Computed values

Rb2SrPuO4 in #10 | r2SCAN+U | field gradient Vzz (Sr) 10.5 ×10²¹ V/m² | field gradient's asymmetry (Sr) 0.61 | quadrupole coupling size (Sr) 77.6 MHz | highest NQR line (Sr) 12.5 MHz
Eu2FeSbO7 in #74 | r2SCAN+U | volume 13 Å³ per atom
aluminium nitride in #181 | r2SCAN | magnetic moment 0.0 μB per atom
Si2CGe in P3m1, +1.6% biaxial strain in the (0001) plane | r2SCAN (remark: doubtful) | resistivity from phonons at 300 K (in the basal plane) 83.36 μΩ cm | resistivity from phonons at 300 K (along c) 191.9 μΩ cm | electron-phonon coupling constant λ 0.521 | electrons' mean free path at 300 K 5.024 nm